DFT results

PBEsol run on ZnInGa3 [Cm] finished: compression modulus = 58 GPa
r²SCAN run on ZnInGaO4 [P2/m] finished: theoretical density = 6.39 g/cm³, formation energy with respect to competing phases = 13 meV per atom, crystal binding energy relative to isolated atoms = 4.47 eV/atom [measured: ZnInGaO4 (R-3m): density = 6.1 g/cm³ (single crystal, epitaxial film, X-ray reflectivity)]
HSE06 run on silicon monoselenide (SiSe) [Cmc21] finished: minimum direct CB1–CB2 splitting near the CBM (HSE06, up to 5 eV) = 1.16 eV
r2SCAN + SOC run on BiSbTe3 [P2/m], n-type carriers (remark: The undoped crystal's own electrons and holes change the coefficient by 10 μV/K or more up to 10¹⁹ per cm³ at 300 K, up to 10¹⁹ at 600 K and up to 10²⁰ at 900 K, and the second set's often at heavier doping and lower temperature too. Those values, of which some even have their sign reversed, hang on the gap, and on giving electrons and holes the same relaxation time. r2SCAN usually makes a gap too narrow. HSE06 gives these bands a gap of 0.12 eV) finished: peak thermoelectric power factor per relaxation time at 300 K = 6.4 ×10¹⁰ W/(m K² s)
r²SCAN run on MnOF2 [P21/c] finished: volume = 12.8 Å3/atom
HSE06 run on Cs2Pm2PuS6 [C2/m] (remark: 4f levels left out) finished: computed band gap E_g = 2.18 eV
r2SCAN+U run on Rb2CrF5 [Pnma] finished: largest magnetic moment from the spin density integrated over an atomic sphere = 2.37 μ_B, min E(other magnetic orders) − min E(altermagnetic orders) = -8.4 meV per magnetic atom
r2SCAN+rVV10 run on (NH4)3P3O6N3H3·H2O [P21] finished: electron density-of-states effective mass = 0.52 m₀, effective density of states at the conduction band edge at 300 K = 9.5e+18 per cm³, E_CB2 − E_CB1 = 0.89 eV, m_h = 13 m₀, m_dh* = 11 m₀, effective density of states in the valence band at 300 K = 9e+20 per cm³
PET-OMAD-S (machine-learned potential) run on SrCd2Br5Cl [Cm] finished: polycrystalline shear modulus in the Voigt-Reuss-Hill approximation = 6.42 GPa, Young's modulus (Voigt–Reuss–Hill average) = 15.76 GPa, isotropic Poisson ratio (VRH) = 0.228, aggregate compressional wave velocity V_P = 2.049 km/s, v_t (polycrystal) = 1.216 km/s, Debye temperature from elastic constants = 126.6 K
PET-MAD-S 1.6 (machine-learned potential) run on TiRh4 [I4/m] finished: E_form = -0.44 eV/atom
G0W0 from r2SCAN (with r2SCAN's spin-orbit coupling added) run on spinel HgAl2S4 finished: computed lowest direct energy gap at the G0W0 level including spin–orbit interaction = 2.67 eV, computed E_g,dir − E_g (G0W0+SOC) = 0.00 eV
r2SCAN+rVV10 run on La4GeAs2Te [P2/m] finished: absorptive part of the interband relative permittivity at 3 eV = 8.1, absorptive part of the interband relative permittivity at 5 eV = 8.5